[r²SCAN with HSE06 band edges] CaCu2O4 (I41/a, No. 88), point defect O_i: transition level above valence band (+1/0) = 0.74 eV, transition level below conduction band (+1/0) = 1.52 eV
[HSE06 hybrid DFT] Zr3SiO8 (I-42m, No. 121), point defect Al_Si: transition level above valence band (+1/-1) = 0.86 eV, transition level below conduction band (+1/-1) = 4.80 eV
[r²SCAN with HSE06 band edges] MgSO4 (Pnma), O vacancy, site 8d at 0.12 0.07 0.34 (remark: further charges may be stable): transition level above valence band (+2/0) = 1.91 eV, transition level below conduction band (+2/0) = 5.93 eV
[HSE06 hybrid DFT] LiZn(CO3)(OH) (Pmn21, No. 31), point defect H_i: transition level above valence band (+1/-1) = 3.83 eV, transition level below conduction band (+1/-1) = 2.10 eV
[r²SCAN with HSE06 band edges] Sr2InTaO6 (I4/m), Sr vacancy (remark: The perfect crystal gains by a distortion that a defect or a carrier set off in another calculation, so it is probably unstable at 0 K, and these numbers are for the undistorted form): transition level above valence band (+3/+2) = 0.77 eV, transition level below conduction band (+3/+2) = 5.13 eV, transition level above valence band (+2/-1) = 0.88 eV, transition level below conduction band (+2/-1) = 5.02 eV, transition level above valence band (-1/-2) = 1.27 eV, transition level below conduction band (-1/-2) = 4.63 eV
[HSE06 hybrid DFT] alpha-quartz SiO2 (P3221), C on Si's site next to a vacancy of Si (remark: C_Si–v_Si(-3) may not be converged; C_Si–v_Si(-4) may not be converged; C_Si–v_Si can rearrange into a lower defect): transition level above valence band (-3/-4) = 5.58 eV, transition level below conduction band (-3/-4) = 2.20 eV
[r²SCAN with HSE06 band edges] Bi5O7(NO3) (P21/c, No. 14), point defect Sn_Bi, site multiplicity 4, Wyckoff letter e, coordinates 0.3 0.56 0.41: transition level above valence band (+1/-1) = 1.91 eV, transition level below conduction band (+1/-1) = 2.00 eV
[HSE06 hybrid DFT] amorphous Si-N-O (40 at.% N and 20 at.% O, balance Si), point defect Pb_Si, averaged over sites (remark: this method failed its lab check in oxides; a learned potential made the glass): transition level above valence band (0/-1) = 2.42 eV, transition level below conduction band (0/-1) = 2.27 eV, transition level above valence band (-1/-2) = 2.02 eV, transition level below conduction band (-1/-2) = 2.67 eV, transition level above valence band (0/-2) = 2.22 eV, transition level below conduction band (0/-2) = 2.47 eV
[r²SCAN with HSE06 band edges] tetragonal Sr2MgWO6, point defect Al_Mg (remark: further charges may be stable): transition level above valence band (+1/0) = 3.84 eV, transition level below conduction band (+1/0) = 0.62 eV
[PBE0] A-type La2O3, (Si_La–Sr_La) defect complex (remark: the host may rearrange around Si_La–Sr_La(+2)): transition level above valence band (+2/+1) = 1.06 eV
[r²SCAN with HSE06 band edges] hexagonal GaN, point defect Mg_i (remark: further charges may be stable): transition level above valence band (+2/+1) = 3.09 eV, transition level below conduction band (+2/+1) = 0.11 eV, transition level above valence band (+1/0) = 3.17 eV, transition level below conduction band (+1/0) = 0.03 eV
[DD-RSH-CAM] apatite-type Ba5V3O12F, point defect v_O, 12i site at (0.09, 0.35, 0.58) (remark: further charges may be stable): transition level above valence band (+2/+1) = 3.44 eV, transition level below conduction band (+2/+1) = 4.48 eV, transition level above valence band (+1/0) = 4.75 eV, transition level below conduction band (+1/0) = 3.17 eV
[r2SCAN meta-GGA] zinc-blende AlAs (F-43m), O on As's site next to O on As's site (remark: the host may rearrange around O_As–O_As(0)): transition level above valence band (+2/0) = 0.39 eV
[HSE06 hybrid DFT] K5AgO2S (P4/mmm, No. 123), point defect Sr_Ag: transition level above valence band (+1/0) = 2.05 eV, transition level below conduction band (+1/0) = 0.88 eV
[PBE0] monoclinic HfO2, (Nb_Hf–Si_Hf) defect complex: transition level above valence band (+2/+1) = 0.85 eV, transition level above valence band (+1/0) = 4.45 eV, transition level above valence band (0/-1) = 4.79 eV, transition level above valence band (-1/-2) = 5.26 eV, transition level above valence band (-2/-3) = 5.63 eV
[HSE06 hybrid DFT] amorphous O-Hf-Si-N (18.2 at.% Hf, 18.2 at.% Si and 18.2 at.% N, balance O), point defect Pt_Si, averaged over sites (remark: this method failed its lab check in oxides; a learned potential made the glass): transition level above valence band (-2/-3) = 2.98 eV, transition level below conduction band (-2/-3) = 1.41 eV, transition level above valence band (0/-2) = 1.97 eV, transition level below conduction band (0/-2) = 2.41 eV, transition level above valence band (-1/-3) = 2.55 eV, transition level below conduction band (-1/-3) = 1.83 eV
[DD-RSH-CAM] Zn4Te3Se (P-43m, No. 215), point defect V_Te (remark: further charges may be stable): transition level above valence band (+2/0) = 1.12 eV, transition level below conduction band (+2/0) = 1.41 eV, transition level above valence band (0/-2) = 1.81 eV, transition level below conduction band (0/-2) = 0.72 eV
[HSE06 hybrid DFT] BaGeTeO6 (P-6c2, No. 188), point defect H_i (remark: further charges may be stable): transition level above valence band (+1/-1) = 4.01 eV, transition level below conduction band (+1/-1) = 0.94 eV
[r²SCAN with HSE06 band edges] LiCa7Ge3H3 (Pnma, No. 62), point defect V_Ge, 4c site (0.39, 0.25, 0.42) (remark: further charges may be stable): transition level above valence band (+3/+2) = 0.08 eV, transition level below conduction band (+3/+2) = 1.16 eV, transition level above valence band (+2/+1) = 1.19 eV, transition level below conduction band (+2/+1) = 0.05 eV, transition level above valence band (+1/0) = 1.23 eV, transition level below conduction band (+1/0) = 0.01 eV
[HSE06 hybrid DFT] Cu2CdGeTe2Se2 (Fmm2, No. 42), point defect In_Cd: transition level above valence band (+1/0) = 0.59 eV, transition level below conduction band (+1/0) = 0.02 eV
[HSE06 hybrid DFT] sapphire (Al2O3), (La_Al–Si_Al) defect complex (remark: some electrons of La_Al–Si_Al(-3) may be the host's own): transition level above valence band (-1/-3) = 7.49 eV, transition level below conduction band (-1/-3) = 0.61 eV
[r²SCAN+rVV10 with HSE06 band edges] Mg4SnSe6 (Cc), Al on Sn's site: transition level above valence band (0/-1) = 1.00 eV, transition level below conduction band (0/-1) = 1.68 eV
[r²SCAN with HSE06 band edges] Sr6YRh(BO3)6 (R-3), N on O's site, site 18f at 0.04 0.16 0.39: transition level above valence band (+1/0) = 0.86 eV, transition level below conduction band (+1/0) = 3.53 eV, transition level above valence band (0/-1) = 2.46 eV, transition level below conduction band (0/-1) = 1.94 eV
[HSE06 hybrid DFT] BaGa4O7 (Pmn21, No. 31), point defect Ga_i (remark: further charges may be stable): transition level above valence band (+3/+2) = 2.32 eV, transition level below conduction band (+3/+2) = 2.26 eV, transition level above valence band (+2/+1) = 2.86 eV, transition level below conduction band (+2/+1) = 1.72 eV, transition level above valence band (+1/0) = 4.55 eV, transition level below conduction band (+1/0) = 0.03 eV